DFT results

Q: What does r²SCAN give for AuCl6Ge2Rb (space group Pa-3, No. 205)?
A: The volume is 30.1 Å³/atom.